r2SCAN+U predicts that K2CrCl3F [Immm, no. 71] has an energy above the convex hull of 5 meV/atom and a mass density of 2.57 g cm⁻³. r2SCAN+rVV10 gives a neutral vacant sulfur site (Va_S) in 1T-NbS2 [P-3m1, no. 164] (under sulfur-rich conditions) an unrelaxed defect formation energy of 3.22 eV and a net moment change of 0.0 μ_B. DFT-r2SCAN gives the (211) surface of MgNiPt4Zn4 [P4/m] (slab: large) a H adsorption energy (r2SCAN) of -0.58 eV, a S adsorption energy (r2SCAN) of -1.60 eV and an E_ads(H) − E_ads(S) (r2SCAN) of 1.02 eV. DFT-r2SCAN predicts that Nd2Ti2O5S2 [I4/mmm] (at 300 K) has an a-axis lattice thermal conductivity of 6.5 W/mK, a phonon thermal conductivity along b of 6.5 W/mK and a κL,c of 2.1 W/mK. DFT-HSE06 predicts that a vacant strontium site (Va_Sr) in ferroelectric SrBi2Nb2O9 (remark: further charges may be stable) has a (+3/+2) level relative to the valence band maximum of 0.43 eV, a (+3/+2) level's depth below the conduction band minimum of 3.20 eV, a (+2/-2) level relative to the valence band maximum of 0.94 eV and a (+2/-2) level's depth below the conduction band minimum of 2.70 eV. DFT-HSE06 predicts that TlTbTe2 [R-3m] has an intrinsic electron or hole concentration at 600 K of 4.9e+15 cm^-3 and an intrinsic electron or hole concentration at 900 K of 1.9e+17 cm^-3. DFT-r2SCAN predicts that GaBP2 [P3m1, no. 156] has a calculated electronic band gap of 0.61 eV. r2SCANh, of the electrons alone, at long wavelengths gives Cs2SnAs2 [Ibam, no. 72] a birefringence of 0.537 and an optical refractive index of 2.344.